{"compound": "TiNiSi4", "space_group": "R-3m", "method": "PBEsol", "unit cell volume (hexagonal axes) [Å³]": 260.0, "number of atoms in the cell": 18}
{"compound": "rhombohedral In4GaSb5", "space_group": "R-3m", "method": "HSE06", "unit cell volume (hexagonal axes) [Å³]": 813.0, "number of formula units Z": 3, "volume per atom [Å³]": 27.10}
{"compound": "tetragonal Ca4SnO5", "space_group": "I4/m", "method": "r2SCAN+rVV10", "cell volume V (Z = 2) [Å³]": 284.4, "volume per atom [Å³]": 14.22}
{"compound": "In4GaN5", "space_group": "R3m", "method": "PBEsol", "cell volume (hexagonal axes) [Å³]": 440.1, "number of atoms in the cell": 30, "volume per atom [Å³]": 14.67}
{"compound": "trigonal HfV8W3", "space_group": "P3m1", "method": "r2SCAN", "conventional cell volume [Å³]": 174.5, "number of formula units Z": 1}
{"compound": "cubic AgSnSb", "space_group": "F-43m", "method": "OFR2", "unit cell volume [Å³]": 306.9, "number of atoms in the cell": 12}
{"compound": "monoclinic Al3Ga3As4Sb2", "space_group": "Cm", "method": "PET-OMat-S+D3(BJ) (machine-learned potential)", "unit cell volume [Å³]": 594.3, "number of atoms in the cell": 24, "volume per atom [Å³]": 24.76}
{"compound": "rhombohedral CaTaN2", "space_group": "R-3m", "method": "r2SCAN", "unit-cell volume (hexagonal axes) [Å³]": 144.1, "number of formula units Z": 3}
{"compound": "CsKH2I4", "space_group": "I422", "method": "PET-MAD-S 1.6 (machine-learned potential)", "unit-cell volume [Å³]": 621.8, "number of formula units Z": 2, "volume per atom [Å³]": 38.86}
{"compound": "Ti3MoGe2", "space_group": "P4/mmm", "method": "mBEEF", "conventional cell volume (6 atoms) [Å³]": 93.37, "volume per atom [Å³]": 15.56}
{"compound": "rock-salt YN", "space_group": "Fm-3m", "method": "LDA", "unit-cell volume (Z = 4) [Å³]": 111.3}
{"compound": "hexagonal MgAu2Al", "space_group": "P63/mmc", "method": "EAM (force field)", "unit-cell volume (8 atoms) [Å³]": 154.4}